DFT results

Calculations on Sc2Cr2Co15 in R-3m with DFT (r2SCAN) yield a local magnetic moment on Sc of -0.39 μ_B.
Calculations on the (010) surface of BaCu2SnSe4 in Ama2 (ending in Se over 2 Ba, from the bulk band edges) with r2SCAN+rVV10 yield a surface EA of 2.78 eV.
With r2SCAN+rVV10 with HSE06 band edges, we obtain for a tetragonal Nb5Te4(110) contact to rhombohedral NaHoS2(10-14) (remark: this method failed a lab check: a barrier's change between two metals on one substrate; 4f levels left out) an Ec − EF at the interface of 1.00 eV and an EF − Ev at the interface of 2.11 eV.
Calculations on Ti2IrPdAl2 in P-6m2 with DFT (r2SCAN) yield a Fermi-level density of states g(EF) in the presence of SOC of 0.76 per eV per atom.
With DFT (r2SCAN), we obtain for ordered TiPdGa0.5Al0.5 in P-6m2 a per-atom electron population of the occupied Ti(3d) states of 2.8, an occupied Ti 3d band center relative to the Fermi level of -1.83 eV, a per-atom electron population of the occupied Pd(4d) states of 9.2, an occupied Pd 4d band center relative to the Fermi level of -4.01 eV, a per-atom electron population of the occupied Ga(4s) states of 1.2 and an occupied Ga 4s band center relative to the Fermi level of -7.14 eV.
With DFT (r2SCAN), we obtain for double perovskite NaNd2IrO6 a hole effective mass at 20° from the a axis of 4.8 m_0 and a m* of holes at 20° from the normal to (001) of 12 m_0.
With DFT (r2SCAN), we obtain for Ca6Cr2N6H in R-3 a principal EFG component Vzz at the Ca site of 4.37 ×10²¹ V/m², a Ca quadrupolar asymmetry parameter ηQ of 0.44, an abs(CQ) for Ca of 4.31 MHz, a highest nuclear quadrupole resonance frequency of calcium of 0.905 MHz, a principal EFG component Vzz at the Cr site of 2.85 ×10²¹ V/m² and a Cr quadrupolar asymmetry parameter ηQ of 0.08.
Calculations on Cd4Te2SeS in I-42m with hybrid DFT (HSE06) yield an ε∞ of 6.42, an index of refraction (n) of 2.53, a birefringence of 0.005, a reflectance R (hν < Eg) of 0.188 and a high-frequency polarizability α∞ of 37.4 Å³ per formula unit.
With DFT (r2SCAN), we obtain for Zr3RhAl3Si2 in P-62m an unscreened plasma frequency of 2.56 eV, an rms band velocity at the Fermi level of 2.81 ×10⁵ m/s, a bulk resistivity × electron mean free path of 25.7 ×10⁻¹⁶ Ω m², a lowest plasma frequency ωp of 1.69 eV, a ħω_p (max) of 2.90 eV and a resistivity–mean free path product along the best axis of 21.0 ×10⁻¹⁶ Ω m².
With DFT (r2SCAN), we obtain for a stillwellite-type BaBPO5(11-20) slab (top layer 2 O, then BaP, 2 O and 2 B, from the bulk band edges) a surface EA of 0.61 eV.
Calculations on Sc2Cr4Co3C3 in C2/c with DFT (r2SCAN) yield a V/N of 11.5 Å3/atom.
With PBEsol+DMFT at 600 K, we obtain for Gd3CuO6 in P-1 a magnetic-ion share of the DMFT DOS at the gap edge where that share is smaller (0 if gapless or if a wide band sets the gap) of 0.00 %.
With r2SCAN + SOC, we obtain for ordered PbZr0.75Ti0.25O3 in Cm a valence-band spin-splitting energy of 11 meV, a VB spin-splitting coefficient α of 0.27 eV Å, a conduction-band spin splitting Δc of 0.00 meV and a spin-splitting parameter α of the conduction band of 0.15 eV Å.
With r2SCAN + SOC, we obtain for p-type transport in LaTaO4 in Pbca a maximum power factor per unit relaxation time (PF/τ) at room temperature of 16 ×10¹⁰ W/(m K² s), a maximum power factor per unit relaxation time (PF/τ) at 600 K of 31 ×10¹⁰ W/(m K² s) and a maximum power factor per unit relaxation time (PF/τ) at 900 K of 35 ×10¹⁰ W/(m K² s).
With DFT (r2SCAN), we obtain for MgMn4S8 in R-3m a per-atom electron population of the occupied Mn(3d) states of 5.2, an occupied Mn 3d band center relative to the Fermi level of -3.69 eV, a per-atom electron population of the occupied S(3p) states of 4.8 and an occupied S 3p band center relative to the Fermi level of -3.46 eV.
Calculations on Cu3InAlBi3 in P1 with r2SCAN+rVV10 yield a net magnetization of 0.00 Bohr magnetons per atom.